First-principles data

Task: estimate the r2SCAN result for LaGaTeO$_6$ (No. 163).
Answer: bulk modulus 146 GPa